{"compound": "Y8As4PSe3", "space_group": "R-3m", "method": "r2SCAN", "E_hull [meV per atom]": 9, "atomization energy per atom [eV/atom]": 5.43, "density of states at the Fermi energy [per eV per atom]": 0.30, "unrenormalised electronic heat capacity coefficient [mJ/(mol K²)]": 11.2, "calculated density [g/cm3]": 5.49}
{"compound": "ScPt5Ge", "space_group": "P4/mmm", "method": "r2SCAN, harmonic", "first phonon band gap edge ratio from r2SCAN (upper/lower, 1 when there is no gap)": 1.1, "E_ZPE (r2SCAN) [meV per atom]": 27.1, "entropy of lattice vibrations at 298 K at the r2SCAN level [J/(mol K)]": 256.2}
{"compound": "MgNiC2", "space_group": "P4/nmm", "method": "PBEsol+DMFT", "coefficient of the T-linear term in the electronic heat capacity [mJ/(mol K²)]": 0.588}
{"compound": "InAl4As3Sb2", "space_group": "Imm2", "method": "r2SCAN", "lowest ω_opt(Γ) (< 0 if imaginary) [cm^-1]": 52.84, "direction-averaged CLTE at 300 K [ppm/K]": 4.220, "heat-capacity-weighted average of the mode Grüneisen parameters at 300 K": 0.565, "C_p(300 K) [J/(mol K)]": 227.0, "entropy at 298.15 K [J/(mol K)]": 319.4}